Computed values

Task: estimate the r²SCAN+rVV10 result for CuCa6N in C2/m.
Answer: energy above hull 81 meV/atom, cohesive energy 3.07 eV/atom, states at Fermi level 0.64 per eV per atom, unenhanced Sommerfeld coefficient 12.16 mJ/(mol K²) and density 2.17 g/cm³

Q: What does r²SCAN give for Sr3Ca4Sn3N2 in Cmmm?
A: The energy above hull is 27 meV/atom, the cohesive energy is 3.62 eV/atom, the states at Fermi level is 0.16 per eV per atom, the unenhanced Sommerfeld coefficient is 4.7 mJ/(mol K²), the density is 4.24 g/cm³ and the formation energy with spin-orbit coupling is -0.866 eV/atom.

Q: What does r²SCAN give for PaCe2S6 in Immm?
A: The energy above hull is 0.0 meV/atom, the cohesive energy is 5.64 eV/atom, the states at Fermi level is 0.65 per eV per atom, the unenhanced Sommerfeld coefficient is 13.86 mJ/(mol K²), the density is 5.50 g/cm³ and the formation energy with spin-orbit coupling is -2.083 eV/atom.

Q: What does r²SCAN give for Co28Ni in I-43m?
A: The energy above hull is 48 meV/atom, the cohesive energy is 4.68 eV/atom, the states at Fermi level is 0.77 per eV per atom, the unenhanced Sommerfeld coefficient is 52.8 mJ/(mol K²) and the density is 9.01 g/cm³.

Task: estimate the r²SCAN result for NbMo2Fe9 in R-3m.
Answer: energy above hull 200 meV/atom, cohesive energy 4.80 eV/atom, states at Fermi level 0.81 per eV per atom, unenhanced Sommerfeld coefficient 22.8 mJ/(mol K²) and density 8.35 g/cm³

Task: estimate the r²SCAN result for Sc4AuSnC2 in P-6m2.
Answer: energy above hull 58 meV/atom, cohesive energy 5.50 eV/atom, states at Fermi level 0.33 per eV per atom, unenhanced Sommerfeld coefficient 6.16 mJ/(mol K²), density 6.16 g/cm³ and formation energy with spin-orbit coupling -0.749 eV/atom

Task: estimate the r²SCAN result for Ga11PdLa in C2/m.
Answer: energy above hull 143 meV/atom, cohesive energy 3.23 eV/atom, states at Fermi level 0.35 per eV per atom, unenhanced Sommerfeld coefficient 10.8 mJ/(mol K²) and density 7.04 g/cm³

Q: What does r²SCAN give for Pt3Sb in I4/mmm?
A: The energy above hull is 79 meV/atom, the cohesive energy is 5.08 eV/atom, the states at Fermi level is 0.13 per eV per atom, the unenhanced Sommerfeld coefficient is 1.28 mJ/(mol K²), the density is 17.46 g/cm³ and the formation energy with spin-orbit coupling is -0.133 eV/atom.

Task: estimate the r²SCAN result for Au3CuPd4 in I4/mmm.
Answer: energy above hull 20 meV/atom, cohesive energy 3.91 eV/atom, states at Fermi level 0.49 per eV per atom, unenhanced Sommerfeld coefficient 9.20 mJ/(mol K²), density 14.48 g/cm³ and formation energy with spin-orbit coupling -0.104 eV/atom

Q: What does r²SCAN give for Cu2Ni9V in P4/mmm?
A: The energy above hull is 30 meV/atom, the cohesive energy is 4.57 eV/atom, the states at Fermi level is 0.86 per eV per atom, the unenhanced Sommerfeld coefficient is 24.2 mJ/(mol K²) and the density is 9.09 g/cm³.

Task: estimate the r²SCAN result for Ga3CuZr2 in Fmmm.
Answer: energy above hull 20 meV/atom, cohesive energy 4.54 eV/atom, states at Fermi level 0.34 per eV per atom, unenhanced Sommerfeld coefficient 4.86 mJ/(mol K²) and density 7.46 g/cm³

Q: What does r²SCAN+rVV10 give for Ba6Sb2AsTe in P21/c?
A: The energy above hull is 108 meV/atom, the cohesive energy is 3.79 eV/atom, the states at Fermi level is 0.27 per eV per atom, the unenhanced Sommerfeld coefficient is 6.4 mJ/(mol K²), the density is 4.68 g/cm³ and the formation energy with spin-orbit coupling is -1.344 eV/atom.

Q: What does r²SCAN+rVV10 give for Y6C2O in C2/m?
A: The energy above hull is 54 meV/atom, the cohesive energy is 5.90 eV/atom, the states at Fermi level is 0.55 per eV per atom, the unenhanced Sommerfeld coefficient is 11.61 mJ/(mol K²) and the density is 4.86 g/cm³.

Q: What does r²SCAN give for Hg2K in Imma?
A: The energy above hull is 0.0 meV/atom, the cohesive energy is 0.89 eV/atom, the states at Fermi level is 0.54 per eV per atom, the unenhanced Sommerfeld coefficient is 3.81 mJ/(mol K²), the density is 7.67 g/cm³ and the formation energy with spin-orbit coupling is -0.312 eV/atom.
Experimentally, it has a density of 7.95 g/cm³ (α, Hg2K type, orthorhombic) and a formation enthalpy of -0.289 eV/atom (298 K).

Task: estimate the r²SCAN result for MnMo2WB4 in Amm2.
Answer: energy above hull 24 meV/atom, cohesive energy 6.36 eV/atom, states at Fermi level 0.37 per eV per atom, unenhanced Sommerfeld coefficient 6.96 mJ/(mol K²), density 9.87 g/cm³ and formation energy with spin-orbit coupling -0.452 eV/atom

Task: estimate the r²SCAN result for Zn4Ag3Sc2 in P-3m1.
Answer: energy above hull 59 meV/atom, cohesive energy 2.74 eV/atom, states at Fermi level 0.34 per eV per atom, unenhanced Sommerfeld coefficient 7.29 mJ/(mol K²) and density 7.49 g/cm³

Task: estimate the r²SCAN+rVV10 result for AgGe2SbTe4 in Fmm2.
Answer: energy above hull 40 meV/atom, cohesive energy 3.06 eV/atom, states at Fermi level 0.008 per eV per atom, unenhanced Sommerfeld coefficient 0.144 mJ/(mol K²), density 6.63 g/cm³ and formation energy with spin-orbit coupling -0.044 eV/atom

Q: What does r²SCAN+rVV10 give for SnAlSe2 in I4/mcm?
A: The energy above hull is 75 meV/atom, the cohesive energy is 3.83 eV/atom, the states at Fermi level is 0.29 per eV per atom, the unenhanced Sommerfeld coefficient is 2.72 mJ/(mol K²), the density is 4.84 g/cm³ and the formation energy with spin-orbit coupling is -0.669 eV/atom.

Q: What does r²SCAN+rVV10 give for SnPd3Te in Pmmn?
A: The energy above hull is 76 meV/atom, the cohesive energy is 4.27 eV/atom, the states at Fermi level is 0.40 per eV per atom, the unenhanced Sommerfeld coefficient is 4.70 mJ/(mol K²), the density is 9.95 g/cm³ and the formation energy with spin-orbit coupling is -0.400 eV/atom.

Q: What does r²SCAN give for Au2Y7Se2 in Imm2?
A: The energy above hull is 37 meV/atom, the cohesive energy is 4.79 eV/atom, the states at Fermi level is 0.56 per eV per atom, the unenhanced Sommerfeld coefficient is 14.6 mJ/(mol K²), the density is 6.73 g/cm³ and the formation energy with spin-orbit coupling is -1.110 eV/atom.

Q: What does r²SCAN give for Sc4YSe5 in Immm?
A: The energy above hull is 38 meV/atom, the cohesive energy is 5.12 eV/atom, the states at Fermi level is 0.59 per eV per atom, the unenhanced Sommerfeld coefficient is 13.8 mJ/(mol K²) and the density is 5.22 g/cm³.

Q: What does r²SCAN give for SrLaPd4Sn2 in P-6m2?
A: The energy above hull is 26 meV/atom, the cohesive energy is 4.38 eV/atom, the states at Fermi level is 0.54 per eV per atom, the unenhanced Sommerfeld coefficient is 10.24 mJ/(mol K²), the density is 8.00 g/cm³ and the formation energy with spin-orbit coupling is -0.796 eV/atom.

Q: What does r²SCAN give for Au3Cu6Pt in P21/m?
A: The energy above hull is 27 meV/atom, the cohesive energy is 4.00 eV/atom, the states at Fermi level is 0.29 per eV per atom, the unenhanced Sommerfeld coefficient is 6.9 mJ/(mol K²), the density is 14.09 g/cm³ and the formation energy with spin-orbit coupling is -0.075 eV/atom.

Task: estimate the r²SCAN result for Ir2Sc4Si in R-3m.
Answer: energy above hull 100 meV/atom, cohesive energy 5.87 eV/atom, states at Fermi level 0.43 per eV per atom, unenhanced Sommerfeld coefficient 7.07 mJ/(mol K²), density 7.48 g/cm³ and formation energy with spin-orbit coupling -0.858 eV/atom